According to HSE06, As-site C (C_As) in As3Ga5Se3 (space group Pmm2, No. 25) (1c site (0.5, 0, 0.25)) has a (0/-1) CTL above the VBM of 0.08 eV and a (0/-1) CTL below the CBM of 1.39 eV.

According to r2SCAN, Li3Sr2C6O6N6F (space group P63/m) has an electric field gradient Vzz at Li of 0.091 ×10²¹ V/m², an electric field gradient asymmetry η at the lithium nucleus of 0.47, a Li NQCC (absolute value) of 0.088 MHz, a maximum lithium nuclear quadrupole resonance (NQR) frequency of 0.046 MHz, an electric field gradient Vzz at Sr of -3.64 ×10²¹ V/m² and an electric field gradient asymmetry η at the strontium nucleus of 0.00.